Computed values

| formula | space group | theory | result |
|---|---|---|---|
| Sc₅S₆ | C2/m | DFT (r2SCAN) | unit cell volume 418.9 Å³; number of atoms in the cell 22 |
| Cr₃Ge | Pm-3n | DFT-PBE | volume of the unit cell 95.86 Å³; number of atoms in the cell 8 |
| InBr₂ | I-4 | DFT (r2SCAN) | volume of the conventional unit cell 450.2 Å³; number of formula units Z 4 |
| ordered Ba₀.₅Sr₀.₅Si₂ | Pnma | HSEsol | unit cell volume 631.9 Å³; number of atoms in the cell 24 |
| CuMn(PO₄)₂ | P2₁/m | DFT (r2SCAN) | conventional cell volume 257.0 Å³; number of atoms in the cell 24; volume per atom 10.71 Å³ |
| RbCrTe2 | R3m | r²SCAN+rVV10 | volume of the conventional unit cell (hexagonal axes) 366.5 Å³; number of atoms in the cell 12 |
| TiW₃Al₂C₂ | P3m1 | revPBE | cell volume (Z = 1) 108.2 Å³ |
| BaYbPCl | R3m | MACE-MPA-0+D3(BJ) (machine-learned potential) | unit-cell volume (hexagonal axes) 353.0 Å³; number of atoms in the cell 12 |
| LiZn₅Ga₄ | R-3m | DFT (r2SCAN) | unit cell volume (hexagonal axes, 30 atoms) 478.5 Å³ |
| TlAgPu₂Br₈ | P2/m | r²SCAN+rVV10 | cell volume V (12 atoms) 412.4 Å³ |
| SrZn₄S₅ | R-3m | PET-OMAD-S (machine-learned potential) | unit cell volume (hexagonal axes, 30 atoms) 529.7 Å³; volume per atom 17.66 Å³ |
| NiO₂F | C222₁ | DFT-PBEsol | volume of the unit cell (Z = 4) 149.7 Å³ |
| SnMoS2Se2 | P-3m1 | DFT (LDA) | unit cell volume 121.3 Å³; number of atoms in the cell 6; volume per atom 20.22 Å³ |
| Mg3BN3 | P63/m | DFT (r2SCAN) | unit cell volume (Z = 2) 140.5 Å³ |
| CaAl2Si2O7(OH)2·H2O | Cmcm | r²SCAN+D3 | unit cell volume (76 atoms) 668.0 Å³ |
| Na₃C₂As | R-3m | DFT (r2SCAN) | unit cell volume (hexagonal axes, Z = 12) 1410 Å³ |
| rock-salt CdTe | Fm-3m | DFT (r2SCAN) | unit cell volume 225.5 Å³; number of atoms in the cell 8 |
| EuIrGe3 | I4mm | rVV10 | unit cell volume 207.5 Å³; number of formula units Z 2 |
| RbNaThF₆ | P-3 | DFT (r2SCAN) | unit cell volume 285.1 Å³; number of atoms in the cell 18 |
| TaNb₅Mo₄Rh₂ | I4/mmm | DFT-PBEsol | cell volume V 386.7 Å³; number of formula units Z 2 |
| LiOH | P2₁3 | r²SCAN+rVV10 | volume of the unit cell (12 atoms) 97.20 Å³ |
| (H₃O)UVO₆ | P2₁/c | r²SCAN+rVV10 | cell volume (Z = 4) 545.3 Å³; volume per atom 11.36 Å³ |
| CrRu₁₂Ge₁₀As | P3 | DFT (r2SCAN) | unit cell volume (24 atoms) 342.5 Å³ |
| Rb2NaRuF6 | Fm-3m | r²SCAN+D3(BJ) | cell volume V 603.5 Å³; number of atoms in the cell 40 |